Computed values

When tetragonal ZnHg2Te3 (I-4m2) is calculated with r2SCAN, the volume of the conventional unit cell is 396.5 Å³ and the number of formula units Z is 2.

We ran BLYP on AgIn2Ga3S4Se4 (P2) and found that its unit cell volume is 394.0 Å³ and its number of formula units Z is 1.